Calculations on the (10-10) CuInSc surface (P-62m) (12.7-Å-thick slab) with DFT (PBEsol) yield an E_surf of 1.61 J m⁻².